Calculated properties

At the r2SCAN+rVV10 level, Br6CuRb2Rh (I4) shows a magnetic moment of 0.00 μB/formula unit.